r2SCAN run on Ca3Si3Zn2 (Cmcm) finished: resistivity times mean free path along worst axis = 59.8 ×10⁻¹⁶ Ω m²
r2SCAN run on rhombohedral Co7La2 finished: resistivity times mean free path along worst axis = 42.1 ×10⁻¹⁶ Ω m², spin polarisation of current = 32 %
r2SCAN run on FeHf4Ru3 (Pmmm) finished: resistivity times mean free path along worst axis = 25.2 ×10⁻¹⁶ Ω m²
r2SCAN run on Au6Ca5Si4 (Cm) finished: resistivity times mean free path along worst axis = 124 ×10⁻¹⁶ Ω m²